When ZrTi4N2 (space group R-3m) is calculated with DFT-r2SCAN, the unit cell volume (hexagonal axes) is 292.5 Å³, the number of atoms in the cell is 21 and the volume per atom is 13.93 Å³. We ran DFT (LDA) on L10 CoPt and found that its unit cell volume is 25.25 Å³ and its number of formula units Z is 1. When CoPtCu (space group P3m1) is calculated with MACE-MPA-0 (machine-learned potential), the conventional cell volume (3 atoms) is 39.74 Å³ and the volume per atom is 13.25 Å³. When monoclinic PdNiSi₂ (space group P2₁/m) is calculated with DFT (LDA), the conventional cell volume is 103.5 Å³, the number of formula units Z is 2 and the volume per atom is 12.94 Å³. When LuWSe2Br3 (space group P-3) is calculated with r²SCAN+rVV10, the unit-cell volume (Z = 8) is 1518 Å³. When monoclinic VMo₂NbS₈ (space group P2/m) is calculated with PET-OMAD-S (machine-learned potential), the unit cell volume is 194.1 Å³, the number of formula units Z is 1 and the volume per atom is 16.18 Å³. When triclinic RbAu(SO₄)₂ (space group P1̄) is calculated with HSE06+D3, the cell volume V is 171.8 Å³, the number of atoms in the cell is 12 and the volume per atom is 14.32 Å³. When trigonal Pb₂Sn₄Se₅Te (space group P3m1) is calculated with MACE-MPA-0 (machine-learned potential), the volume of the conventional unit cell is 352.0 Å³, the number of atoms in the cell is 12 and the volume per atom is 29.33 Å³. When PoSe2 (space group P-3m1) is calculated with optB86b-vdW, the volume of the conventional unit cell (3 atoms) is 86.43 Å³. When Ba3InN3 (space group P4/nmm) is calculated with DFT-r2SCAN, the cell volume (Z = 2) is 366.0 Å³. We ran DFT-HSE06 on Au2InBS4 (space group I-4) and found that its unit-cell volume (16 atoms) is 317.3 Å³ and its volume per atom is 19.83 Å³. When tetragonal Ti₆Nb₄CoPd (space group I4/mmm) is calculated with DFT-r2SCAN, the cell volume V (24 atoms) is 391.4 Å³.